Calculated properties

| formula | space group | theory | total spin moment per formula unit [μB] |
|---|---|---|---|
| Sc₂SiCl₂ | No. 164 | r2SCAN+rVV10 | 0.00 |